DFT results

monazite-type PrVO4
functional: r2SCAN shifted to the HSE06 gap
long-wavelength limit of the optical refractive index n∞: 2.06
high-frequency dielectric constant: 4.26
RI at 589 nm: 2.11
birefringence in the long-wavelength limit: 0.124
Δn(589 nm): 0.135
Abbe value: 31

Sr2CaPbSe4 (space group P2/m, no. 10)
functional: r2SCAN+rVV10 shifted to the HSE06 gap
long-wavelength limit of the optical refractive index n∞: 2.48
high-frequency dielectric constant: 6.17
RI at 589 nm: 2.67
birefringence in the long-wavelength limit: 0.030
Δn(589 nm): 0.048
Abbe value: 10

LaCuTe2 (space group P2/m, no. 10)
functional: r2SCAN+rVV10 shifted to the HSE06 gap
long-wavelength limit of the optical refractive index n∞: 3.18
high-frequency dielectric constant: 10.1
RI at 589 nm: 4.02
birefringence in the long-wavelength limit: 0.116
Δn(589 nm): 0.280
threshold energy for direct absorption of 1 per micrometer: 1.41 eV

RbAt (space group Fm-3m, no. 225)
functional: r2SCAN shifted to the HSE06 gap with spin–orbit coupling
long-wavelength limit of the optical refractive index n∞: 1.81
high-frequency dielectric constant: 3.28
RI at 589 nm: 1.88
Abbe value: 14
threshold energy for direct absorption of 1 per micrometer: 3.13 eV
calculated absorption onset relative to the band gap: 0.02 eV

U2H2I3Br (space group P3m1, no. 156)
functional: r2SCAN+rVV10 shifted to the HSE06 gap
long-wavelength limit of the optical refractive index n∞: 2.31
high-frequency dielectric constant: 5.36
RI at 589 nm: 2.63
birefringence in the long-wavelength limit: 0.161
Δn(589 nm): 0.620
threshold energy for direct absorption of 1 per micrometer: 1.98 eV

SiC (space group P42/mnm, no. 136)
functional: r2SCAN shifted to the HSE06 gap
long-wavelength limit of the optical refractive index n∞: 2.47
high-frequency dielectric constant: 6.10
RI at 589 nm: 2.54
birefringence in the long-wavelength limit: 0.053
Δn(589 nm): 0.062
Abbe value: 30
observed: SiC (P63mc): refractive index 2.68 (single crystal, single value for birefringent crystal); SiC (hexagonal (synthetic moissanite), P63mc): size of the birefringence 0.043 (single crystal, at 589 nm); SiC (phase not stated): electronic permittivity 6.7 (table mostly at 300 K)

Bi2SbS4Cl (space group C2/m)
functional: r2SCAN+rVV10 shifted to the HSE06 gap
long-wavelength limit of the optical refractive index n∞: 3.75
high-frequency dielectric constant: 14.1
RI at 589 nm: 4.02
birefringence in the long-wavelength limit: 0.279
Δn(589 nm): 0.703
threshold energy for direct absorption of 1 per micrometer: 1.15 eV

Li3PrPm2Te6 (space group C2/m)
functional: r2SCAN+rVV10 shifted to the HSE06 gap
long-wavelength limit of the optical refractive index n∞: 2.80
high-frequency dielectric constant: 7.87
RI at 589 nm: 3.29
birefringence in the long-wavelength limit: 0.116
Δn(589 nm): 0.223
threshold energy for direct absorption of 1 per micrometer: 2.54 eV